Computed values

r2SCAN gives a neutral calcium-on-indium antisite (Ca_In) in CaInAlS4 (space group Cmcm) (28-atom cell, chemical potentials of the pure elements) a defect formation enthalpy ΔHf of -1.3 eV.
PBEsol predicts that a neutral Ga-on-Al antisite (next to 3 P and 1 Sb) in Ga4Al2P3Sb3 (space group P3m1) (36-atom cell, from the pure elements) has a defect formation enthalpy ΔHf of 0.3 eV.
revTPSS gives a neutral silicon-site vacancy (V_Si) (site 8 of 8) in GeSi11 (space group Fmm2) (36-atom host supercell, Ge-rich regime) (remark: doubtful: it includes the strain energy of another functional's geometry) a defect formation enthalpy ΔHf of 3.4 eV.
PBEsol gives a neutral magnesium-on-nickel antisite (Mg_Ni) in MgNiF5 (space group C2/c) (28-atom cell, chemical potentials of the pure elements) (remark: not the ground state) a defect formation enthalpy ΔHf of -5.0 eV.
PBEsol gives a neutral copper-site vacancy (V_Cu) in Ta4CuGa (space group I422) (24-atom cell, chemical potentials of the pure elements) a defect formation enthalpy ΔHf of 2.3 eV.
r2SCAN predicts that a neutral oxygen-site vacancy (V_O) (site 1 of 3) in CaRuBi2O8 (space group P2/m) (24-atom cell, chemical potentials of the pure elements) has a defect formation enthalpy ΔHf of 0.5 eV.
r2SCAN+rVV10 predicts that a neutral Fe-on-S antisite in NaFeS2O8 (space group C2/m) (36-atom cell, from the pure elements) (remark: not the ground state) has a defect formation enthalpy ΔHf of 3.3 eV.
r2SCAN+rVV10 predicts that a neutral arsenic-site vacancy (V_As) in orthorhombic SiAs2 (space group Pbam) (Wyckoff position 4h (0.1, 0.61, 0.5), in the As-rich limit) has a defect formation enthalpy ΔHf of 2.0 eV.
r2SCAN gives a neutral Rh-on-Al antisite in Hf3Rh2PdAl3 (space group P31m) (27-atom cell, from the pure elements) a defect formation enthalpy ΔHf of 0.5 eV.
r2SCAN+rVV10 gives a neutral Sb vacancy in In4SbAs3 (space group P-43m) (Sb-rich) a defect formation enthalpy ΔHf of 2.5 eV.
WC predicts that a neutral nitrogen-site vacancy (V_N) (next to 3 Hf and 3 Y) in Y5Hf3N8 (space group R-3m) (32-atom cell, chemical potentials of the pure elements) (remark: doubtful: it includes the strain energy of another functional's geometry) has a defect formation enthalpy ΔHf of 4.7 eV.
r2SCAN predicts that a neutral ruthenium-site vacancy (V_Ru) in Ba2RuN2 (space group I4/mmm) (25-atom cell, chemical potentials of the pure elements) has a defect formation enthalpy ΔHf of 1.8 eV.
rMS-RPBEl gives neutral krypton at an interstitial site (Kr_i) in MgY2Pd3Al4 (space group P-4m2) (30-atom cell, chemical potentials of the pure elements) (remark: doubtful: it includes the strain energy of another functional's geometry) a defect formation enthalpy ΔHf of 6.0 eV.
r2SCAN-L predicts that a neutral niobium-site vacancy (V_Nb) (3-fold site) in Nb5B2As (space group Fmmm) (32-atom cell, chemical potentials of the pure elements) (remark: doubtful: it includes the strain energy of another functional's geometry) has a defect formation enthalpy ΔHf of 3.6 eV.
PBEsol predicts that a neutral fluorine-site vacancy (V_F) (site 1 of 6) in NaCuZr2F11 (space group P-1) (30-atom cell, chemical potentials of the pure elements) has a defect formation enthalpy ΔHf of 3.2 eV.
PET-MAD-S 1.6 (machine-learned potential) gives a neutral phosphorus-on-carbon antisite (P_C) (next to 3 Ti and 3 V) in Ti3VC2P2 (space group P3m1) (32-atom cell, chemical potentials of the pure elements) a defect formation enthalpy ΔHf of 0.6 eV.
PBEsol gives a neutral gold-site vacancy (V_Au) (next to 6 Ag, 3 Au and 3 Sn) in Au3Ag4Sn2 (space group C2/m) (36-atom cell, chemical potentials of the pure elements) a defect formation enthalpy ΔHf of 0.5 eV.
r2SCAN gives a neutral lithium-on-manganese antisite (Li_Mn) in LiMnO2 (space group Fddd) (32-atom cell, chemical potentials of the pure elements) a defect formation enthalpy ΔHf of 0.5 eV.
SevenNet-l3i5 (machine-learned potential) gives a neutral magnesium-on-phosphorus antisite (Mg_P) (site 1 of 3) in Mg5P8 (space group C2/m) (26-atom host supercell, P-rich regime) a defect formation enthalpy ΔHf of 2.8 eV.
r2SCAN+SOC gives a neutral silver-site vacancy (V_Ag) in AgCu9 (space group Cmmm) (50-atom host supercell, Cu-rich regime) (remark: doubtful: it includes the strain energy of another functional's geometry) a defect formation enthalpy ΔHf of 1.4 eV.
BEEF-vdW gives neutral copper at an interstitial site (Cu_i) in MgZn5S4Se2 (space group Cm) (24-atom cell, chemical potentials of the pure elements) (remark: doubtful: it includes the strain energy of another functional's geometry) a defect formation enthalpy ΔHf of 3.0 eV.
PBEsol predicts that a neutral zirconium-site vacancy (V_Zr) in ZrTa2AlC2 (space group P63/mmc) (48-atom cell, chemical potentials of the pure elements) has a defect formation enthalpy ΔHf of 6.2 eV.
PBEsol gives a neutral copper-site vacancy (V_Cu) (3-fold site) in Cu8O7 (space group I-4m2) (30-atom host supercell, Cu-rich regime) (remark: doubtful: it relaxed to a cell whose proportions differ from the given one's by over 8%) a defect formation enthalpy ΔHf of 0.9 eV.
r2SCAN gives a neutral rhodium-site vacancy (V_Rh) in Y4RhAl (space group F-43m) (Rh-rich chemical potentials) a defect formation enthalpy ΔHf of 2.5 eV.
LDA predicts that a neutral Co vacancy in CoSi4 (space group P3121) (30-atom cell, Si-rich) (remark: doubtful: it includes the strain energy of another functional's geometry) has a defect formation enthalpy ΔHf of 2.2 eV.
r2SCAN gives a neutral oxygen-site vacancy (V_O) in Mg3IrO6 (space group R-3) (18f position, fractional coordinates 0.02, 0.2, 0.4, oxygen-rich environment) a defect formation enthalpy ΔHf of 2.8 eV.
r2SCAN+rVV10 gives a neutral nitrogen-site vacancy (V_N) in In2AlN3 (space group Cc) (N-rich chemical potentials) a defect formation enthalpy ΔHf of 1.6 eV.
r2SCAN predicts that a neutral bismuth-site vacancy (V_Bi) in BiInO3 (space group Pna21) (Bi-rich chemical potentials) has a defect formation enthalpy ΔHf of 5.5 eV.
MACE-MPA-0 (machine-learned potential) gives a neutral platinum-on-zirconium antisite (Pt_Zr) in MgZr2Pt2 (space group P4/mbm) (30-atom cell, chemical potentials of the pure elements) a defect formation enthalpy ΔHf of 1.2 eV.
PET-OMat-S (machine-learned potential) predicts that a neutral ytterbium-site vacancy (V_Yb) in MgCu2-type YbPt2 (24-atom host supercell, Yb-rich regime) has a defect formation enthalpy ΔHf of 2.0 eV.
r2SCAN+rVV10 predicts that a neutral Se vacancy in CdIn2Se4 (space group I-42m) (Se-rich) has a defect formation enthalpy ΔHf of 2.4 eV.
r2SCAN gives a neutral germanium-on-tin antisite (Ge_Sn) (site 5 of 5) in Sn5Ge9 (space group Cm) (42-atom host supercell, Ge-rich regime) a defect formation enthalpy ΔHf of 0.1 eV.